Calculated properties

Formula, Symmetry, Method, Result
tetragonal lithium sodium zinc fluoride (Li2NaZnF6), I4/m, HSE06, unit cell volume 246.4 Å³; number of formula units Z 2
cubic lithium zinc nitride (LiZnN), F-43m, r²SCAN, volume of the conventional unit cell (Z = 4) 115.1 Å³; volume per atom 9.590 Å³
trigonal V2W2S7Te, P3m1, rev-vdW-DF2, cell volume 221.1 Å³; number of atoms in the cell 12
LaIrP, I41md, PET-OMat-S (machine-learned potential), unit cell volume (12 atoms) 251.0 Å³
rhombohedral GeSnSSe, R3m, PET-OMAD-S (machine-learned potential), unit cell volume (hexagonal axes) 273.4 Å³; number of formula units Z 3
NiTi, I4/mmm, PBEsol, cell volume (Z = 16) 417.8 Å³
monoclinic C20F18, C2, r2SCAN+D3(BJ), volume of the unit cell (76 atoms) 851.0 Å³
orthorhombic cesium gold germanide (Cs3AuGe4), Pmmn, PBEsol, unit-cell volume (Z = 2) 560.7 Å³
orthorhombic H4Hg2As2BrCl, Pmm2, rev-vdW-DF2, unit cell volume (Z = 1) 214.5 Å³
tetragonal vanadium molybdenum fluoride (VMoF6), P4/mmm, r2SCAN+U+rVV10, volume of the unit cell (8 atoms) 127.1 Å³; volume per atom 15.89 Å³
TaNb14Rh, Cmmm, r²SCAN, unit cell volume (32 atoms) 565.4 Å³
monoclinic Ru-Ir-Co-Pt compound Ru2Ir2Co5Pt, C2/m, PBEsol, cell volume (Z = 2) 246.7 Å³
orthorhombic Zr-Ga compound ZrGa2, Fddd, PET-OMAD-S (machine-learned potential), conventional cell volume 429.3 Å³; number of formula units Z 8
cubic sodium lithium oxide (NaLiO), F-43m, LDA, cell volume (12 atoms) 131.2 Å³
trigonal titanium nitride (Ti6N), P-31m, r²SCAN, unit-cell volume (7 atoms) 107.7 Å³
tetragonal hafnium niobium silicide (Hf2NbSi2), P4/mbm, r²SCAN, unit-cell volume (Z = 2) 172.3 Å³